crystal	space group	case	method	HSE06 rms displacement of V along one axis at 0 K [angstrom]	HSE06 rms displacement of V along one axis at 298 K [angstrom]
VP2O6	C2/c	element: V	harmonic phonons in HSE06 (as a correction to r2SCAN's, with PBEsol+U's Born charges)	0.0402	0.07